First-principles data

* BiTaO4(010) grown on BiNbO4(010): r²SCAN+rVV10 with HSE06 band edges CBO (BiTaO4 relative to BiNbO4) 0.15 eV
* cubic CdS(110) grown on InP(110): hybrid DFT (HSE06) (remark: this method missed its lab check) CBO (CdS relative to InP) -0.18 eV [expt.: the interface of CdS with InP: conduction band offset 0.56 eV (InP's edge is the higher)]
* ZnTe(100) grown on AlSb(100), fit 2: r²SCAN+rVV10 with dielectric-dependent hybrid r²SCAN band edges (remark: this method missed its lab check) CBO (ZnTe relative to AlSb) 0.54 eV
* Sr3P2O8(0001) grown on TlBiTe2(0001): r²SCAN+rVV10 with HSE06 band edges CBO (Sr3P2O8 relative to TlBiTe2) 4.86 eV
* AlP(110) grown on cubic ZnS(110): r²SCAN+rVV10 with dielectric-dependent hybrid r²SCAN band edges (remark: this method missed its lab check) CBO (AlP relative to ZnS) -0.50 eV
* CuAlS2(110) grown on BeSe(110): hybrid DFT (HSE06) (remark: this method missed its lab check) CBO (CuAlS2 relative to BeSe) -0.12 eV
* Sr2ZnN2(001) grown on Sr3BiN(100): r²SCAN+rVV10 with HSE06 band edges CBO (Sr2ZnN2 relative to Sr3BiN) 0.577 eV
* AlN(10-10) grown on SiO2(001) (P4_12_12): r²SCAN+rVV10 with HSE06 band edges CBO (AlN relative to SiO2) -0.405 eV